r²SCAN run on Mo2La2C3 (space group C2/m) finished: band centre from the Fermi level (filled shells, C 2p) = -3.17 eV